formula, space group, method, result
ordered MgTe₀.₇₅Se₀.₂₅, "R3m, no. 160", r²SCAN, refractive index for light polarized perpendicular to the c axis 2.199; index of refraction for c-polarized light 2.197
Si₂(CN₂)N₂, "Aea2, no. 41", r²SCAN, refractive index for light polarized along the a axis 1.682; refractive index n_b (E ∥ b) 2.084; index of refraction for c-polarized light 1.689
MgSiP₂, "Pna2₁, no. 33", r²SCAN, refractive index for light polarized along the a axis 2.789; refractive index n_b (E ∥ b) 2.734; index of refraction for c-polarized light 2.792
Mg₃Ga₂Se₆ (magnesium gallium selenide), "R3, no. 146", r²SCAN, refractive index for light polarized perpendicular to the c axis 2.293; index of refraction for c-polarized light 2.277
LaBiV2O8, I-4m2, r²SCAN, refractive index for light polarized perpendicular to the c axis 2.050; index of refraction for c-polarized light 2.320
ferrielectric CuInP₂S₆, -, r²SCAN, refractive index for light polarized along z 2.165; refractive index n_b (E ∥ b) 2.699; refractive index for light polarized along the a axis 2.706
TeSe, "P1, no. 1", r²SCAN, "index of refraction (polarization at polar angle 73° from z, azimuth 49° from x) 3.916; index of refraction (polarization at polar angle 84° from z, azimuth 141° from x) 3.952; index of refraction (polarization at polar angle 18° from z, azimuth −111° from x) 4.921"
InSe₃ (indium selenide), "P1, no. 1", r²SCAN, "index of refraction (polarization at polar angle 83° from z, azimuth −29° from x) 2.655; index of refraction (polarization at polar angle 77° from z, azimuth −121° from x) 2.785; index of refraction (polarization at polar angle 15° from z, azimuth 89° from x) 3.080"